| Compound | Space group | System | Theory | 248 nm extinction ratio as a wire-grid polarizer [dB] | Wire-grid polarizer transmittance at 248 nm [%] |
|---|---|---|---|---|---|
| In3NaRb2Te6 | Ibam, #72 | gap: G0W0, wavelength: 248, period: 100, width: 30, height: 150 | Meep, on r²SCAN+rVV10 with the gap of G₀W₀@r²SCAN | 36.3 | 43 |